Computed values

Q: What does r2SCAN with HSE06's shift give for amorphous La0.51Al0.34Zr0.15O1.225N0.233 (remark: a learned potential made the glass)?
A: The calculated Tauc bandgap E_g is 3.91 eV and the refractive index (633 nm) is 2.057.

Q: What does r2SCAN with HSE06's shift give for amorphous (SiO2)0.802(B2O3)0.13(ZrO2)0.068 (remark: a learned potential made the glass)?
A: The calculated Tauc bandgap E_g is 6.241 eV and the refractive index (633 nm) is 1.504.

Task: estimate the r2SCAN with HSE06's shift result for amorphous Ta58Y37Hf5 oxide (remark: a learned potential made the glass).
Answer: calculated Tauc bandgap E_g 4.996 eV and refractive index (633 nm) 2.049

Task: estimate the r2SCAN with HSE06's shift result for amorphous (HfO2)0.79(ZrO2)0.21 (remark: a learned potential made the glass).
Answer: calculated Tauc bandgap E_g 5.304 eV and refractive index (633 nm) 2.108